Calculated properties

Slack's formula on r2SCAN's elastic constants predicts that ditellurium pentoxide (space group P21) has a lattice thermal conductivity at room temperature from the Slack model of 7.4 W/(m K).
Slack's formula on r2SCAN+U's elastic constants gives K5CuO2(O2) (space group Cc) a lattice thermal conductivity at room temperature from the Slack model of 0.4 W/(m K).